LiPd2Sb in Fm-3m / MACE-MPA-0 (machine-learned potential) / conventional cell volume (16 atoms): 258.7 Å³
sodium yttrium oxide in No. 166 / PBE / conventional cell volume (hexagonal axes): 169.8 Å³ / number of formula units Z: 3 / volume per atom: 14.15 Å³
WRuAl2 in Ama2 / r2SCAN+D3(BJ)-ATM / unit cell volume (16 atoms): 230.9 Å³
ordered GaP0.75As0.25 in No. 38 / PET-MAD-S 1.6 (machine-learned potential) / unit cell volume (16 atoms): 333.5 Å³
indium(II) telluride in No. 187 / SevenNet-l3i5+D3(BJ) (machine-learned potential) / conventional cell volume: 279.5 Å³ / number of atoms in the cell: 8
TlMgCl3 in Pnma / r2SCAN / unit cell volume (20 atoms): 492.0 Å³
AgCr4MnS8 in No. 216 / r2SCAN / unit-cell volume: 1039 Å³ / number of atoms in the cell: 56
AgAuS in No. 62 / PET-OMAD-S (machine-learned potential) / unit cell volume: 238.9 Å³ / number of atoms in the cell: 12 / volume per atom: 19.91 Å³
Ca2Li3Mg in No. 166 / r2SCAN+rVV10 / cell volume V (hexagonal axes, Z = 3): 501.8 Å³
O6SnSr2Ti in No. 38 / PBE / cell volume: 264.5 Å³ / number of formula units Z: 2 / volume per atom: 13.23 Å³
Pb4Se4TeZn in No. 156 / PBEsol / unit cell volume: 288.8 Å³ / number of atoms in the cell: 10
C21H24O8S2 in No. 1 / r2SCAN+rVV10 / volume of the unit cell: 523.6 Å³ / number of formula units Z: 1
MgSTe3Zn3 in No. 6 / PBEsol / volume of the unit cell: 213.8 Å³ / number of formula units Z: 1
ErPdSb in No. 216 / r2SCAN / volume of the unit cell: 279.9 Å³ / number of formula units Z: 4 / volume per atom: 23.33 Å³
BaDyFe4O7 in No. 1 / r2SCAN+U+rVV10 / unit cell volume (13 atoms): 178.1 Å³
Si5Sn3 in No. 215 / MACE-MPA-0 (machine-learned potential) / volume of the unit cell: 205.6 Å³ / number of formula units Z: 1
AsAuO2 in No. 5 / r2SCAN+rVV10 / volume of the unit cell: 275.2 Å³ / number of atoms in the cell: 16 / volume per atom: 17.20 Å³
La4O3Se in No. 221 / LDA / cell volume V: 155.3 Å³ / number of formula units Z: 1 / volume per atom: 19.41 Å³
Co3Pd3Zr2 in No. 194 / PBE / unit cell volume: 237.8 Å³ / number of atoms in the cell: 16
Na3Sr2SbO6 in Fddd / r2SCAN / volume of the conventional unit cell (Z = 8): 1380 Å³
BiCa2O6Sb in No. 12 / PBEsol / volume of the conventional unit cell (Z = 2): 277.7 Å³
RhS3Sb in No. 11 / LDA / volume of the conventional unit cell (Z = 2): 195.2 Å³
AlCu4 in No. 65 / r2SCAN+D4+SOC / conventional cell volume (Z = 2): 133.7 Å³
Bi2O5 in C2/c / r2SCAN+rVV10 / unit cell volume (28 atoms): 371.6 Å³